Task: estimate the r²SCAN result for tetragonal V2Pd9Zn intermetallic in P4/mmm.
Answer: V-3d N(E_F) per eV per V atom 1.46, Pd-4d N(E_F) per eV per Pd atom 0.63 and Zn-3d N(E_F) per eV per Zn atom 0.008

Task: estimate the r2SCAN+rVV10 result for DyBr3 in C2/m (remark: 4f levels left out).
Answer: calculated bandgap energy 4.13 eV

Task: estimate the GAM result for tetragonal TiNbZn6 intermetallic in P4/mmm.
Answer: formation enthalpy -0.11 eV atom⁻¹

Q: What does r²SCAN give for trigonal Ba1 O2 Se2 Sr1 Zn2 in P3m1?
A: The shear modulus is 27.6 GPa, the elastic modulus (E) is 71.6 GPa, the Poisson's coefficient ν is 0.30, the ρ_calc is 5.19 g/cc, the inverse volume compressibility is 58.0 GPa and the universal anisotropy index (5G_V/G_R + K_V/K_R − 6) is 0.08.

Task: estimate the HSE06 result for LiY(CN2)2 in Pbcn.
Answer: clamped-ion dielectric permittivity ε(∞) 3.49, refractive index 1.87, birefringence Δn 0.556, sub-gap reflectivity R 0.092 and high-frequency polarizability α_∞ 11.4 Å³ per formula unit

Task: estimate the r²SCAN result for tetragonal Br1 C2 Cs1 N2 Pd1 in I4/mmm.
Answer: V/N 25.0 Å^3/atom

Q: What does r²SCAN give for Cu3Ir4O12 in Im-3 (remark: the magnetic order is undecided)?
A: The net spin moment is 0.27 Bohr magnetons per atom.

Q: What does r2SCAN+U give for Ce4MoO10 in R-3m?
A: The hole effective mass in the ab plane is 3.4 m0.

Q: What does HSE06 + SOC give for n-type carriers in tetragonal B1 Ca3 N3 in P4/mmm?
A: The Seebeck coefficient at 600 K and a carrier concentration of 1e+18 cm⁻³ is -468 μV K⁻¹, the Seebeck coefficient at 600 K and a carrier concentration of 1e+19 cm⁻³ is -273 μV K⁻¹ and the Seebeck coefficient at 600 K and a carrier concentration of 1e+20 cm⁻³ is -108 μV K⁻¹.

Q: What does r²SCAN give for Sc7Mg5 in Cm?
A: The net spin moment is 0.00 Bohr magnetons per atom.

Q: What does r2SCAN+rVV10 give for monoclinic Na3Ce2ThTe6 (sodium cerium thorium telluride) in C2/m?
A: The size of the spin moment per cerium atom with spin-orbit interaction included is 1.15 Bohr magnetons and the net spin moment with SOC is 2.63 μB per formula unit.

Q: What does r²SCAN give for triclinic Ag5Al4 intermetallic in P-1?
A: The ρ_calc is 7.28 g/cc, the energy above the lowest-energy combination of other phases is 21 meV per atom, the E_coh is 3.22 eV atom⁻¹ and the D(E_F) is 0.19 per eV per atom.

Q: What does r2SCAN shifted to the HSE06 gap give for Na3PuO4 in Cmmm?
A: The refractive index in the long-wavelength limit is 1.84, the clamped-ion dielectric permittivity ε(∞) is 3.39, the refractive index at a wavelength of 589 nm is 1.88, the long-wavelength refractive-index anisotropy is 0.249, the birefringence Δn at 589 nm is 0.268 and the Abbe value is 29.

Q: What does PBEsol give for triclinic Nb2MoO8 (niobium molybdenum oxide) in P1 (biaxially strained by +2.4% in the (001) plane)?
A: The frequency of the lowest Γ-point optical mode (negative values denote imaginary frequencies) is 61.53 1/cm, the average electronic part of the relative permittivity is 5.080 and the n_avg (long-wavelength limit, mean over directions) is 2.254.

Q: What does r²SCAN give for rhombohedral NaCd4P3 (sodium cadmium phosphide) in R-3m?
A: The hole effective mass in the ab plane is 0.40 m0 and the hole effective mass along the c axis is 1.6 m0.

Q: What does HSE06 give for SnSi3Ge2N8 in Pm?
A: The harmonic average of the effective mass of holes over crystal directions is 1.290 m0, the isotropic shear modulus μ (Hill approximation) is 84.99 GPa, the VRH Young's modulus is 223.6 GPa, the maximum zone-centre vibrational frequency of the computational cell is 1043 1/cm, the energy of mixing ΔE_mix (reference states: SnSi5N8 and SnGe5N8, both in space group Pm) is 16.38 meV per atom and the ν_H is 0.315.

Task: estimate the r²SCAN result for monoclinic Mg1 Na1 O6 W1 Y1 in P2_1 (remark: signs depend on the cell's orientation).
Answer: ionic contribution to the electro-optic coefficient r12 1.87 pm/V, ionic contribution to the electro-optic coefficient r41 -0.69 pm/V, ionic contribution to the electro-optic coefficient r52 -0.53 pm/V, ionic contribution to the electro-optic coefficient r32 0.51 pm/V, ionic contribution to the electro-optic coefficient r61 0.10 pm/V and ionic contribution to the electro-optic coefficient r22 0.46 pm/V

Task: estimate the r2SCAN+U result for a random mixed crystal of LuxY1−xNiO3 (x = 0.5) in P2_1/c.
Answer: V/N 10.4 Å^3/atom

Q: What does r²SCAN give for monoclinic ScZr6Zn2 intermetallic in C2/m?
A: The 450 nm reflectance is 56 %, the 550 nm reflectance is 56 %, the 633 nm reflectance is 59 % and the 650 nm reflectance is 59 %.

Q: What does r²SCAN give for tetragonal Hf3ZrAg2 intermetallic in P4mm?
A: The shortest Hf–Ag distance is 2.98 Å and the shortest Zr–Ag distance is 3.05 Å.

Task: estimate the HSE06 result for orthorhombic BiAlSe3 (bismuth aluminum selenide) in Ama2.
Answer: calculated bandgap energy 2.22 eV

Q: What does r²SCAN give for La3Ru8B6 in Fmmm?
A: The La-5d N(E_F) per eV per La atom is 0.28, the La-4f N(E_F) per eV per La atom is 0.089, the Ru-4d N(E_F) per eV per Ru atom is 1.12 and the B-2p N(E_F) per eV per B atom is 0.21.

Task: estimate the r2SCAN+rVV10 result for cubic NaHgIn3Sb4 (sodium mercury indium antimonide) in P-43m.
Answer: calculated bandgap energy 0.00 eV

Task: estimate the r²SCAN result for orthorhombic La3Ag9Al2 intermetallic in Immm.
Answer: 450 nm reflectance 58 %, 550 nm reflectance 65 %, 633 nm reflectance 66 % and 650 nm reflectance 66 %

Q: What does r²SCAN give for tetragonal Pd3Zn intermetallic in I4/mmm?
A: The principal EFG component V_zz at the Zn site is 0.11 ×10²¹ V/m², the Zn-site field-gradient asymmetry parameter is 0.00, the absolute value of the nuclear quadrupole coupling constant of zinc is 0.322 MHz and the highest ν_NQR(Zn) is 0.097 MHz.

Q: What does r2SCAN + SOC give for n-type carriers in triclinic B7 Li3 O12 in P-1?
A: The (S²σ/τ)_max at T = 300 K is 3.6 ×10¹⁰ W/(m K² s), the (S²σ/τ)_max at T = 600 K is 9.6 ×10¹⁰ W/(m K² s) and the (S²σ/τ)_max at T = 900 K is 16 ×10¹⁰ W/(m K² s).

Task: estimate the r²SCAN result for monoclinic Ca2GdTaO6 (calcium gadolinium tantalum oxide) in Pc.
Answer: calculated bandgap energy 4.61 eV

Task: estimate the HSE06 result for a (010)-oriented surface of orthorhombic CsHg2GaSe4 (cesium mercury gallium selenide) in I222 (12.4 Å thick layer).
Answer: calculated minimum direct energy gap 2.606 eV

Q: What does r²SCAN give for trigonal NaLiCdO2 (sodium lithium cadmium oxide) in P3m1 (biaxially strained by +1.5% in the (11-20) plane)?
A: The frequency of the lowest Γ-point optical mode (negative values denote imaginary frequencies) is 117.1 1/cm, the average electronic part of the relative permittivity is 3.885 and the n_avg (long-wavelength limit, mean over directions) is 1.971.

Q: What does optB88-vdW give for trigonal CaLaCu2As2 (calcium lanthanum copper arsenide) in P-3m1 (remark: doubtful: the average over energy may be far from the value at the Fermi level itself, and can even change the other way)?
A: The density of electronic states g(E) within roughly 0.2 eV on either side of the Fermi level is 0.334 states/eV per atom.

Task: estimate the r²SCAN result for La2GaSbO7 in Imma (remark: without LO-TO splitting).
Answer: highest phonon wavenumber at q = 0 (without LO–TO splitting) 709 1/cm

Q: What does PET-MAD-S 1.6 (machine-learned potential) give for Pb3Cd2S3Te2 in R3m?
A: The K_0 is 53 GPa.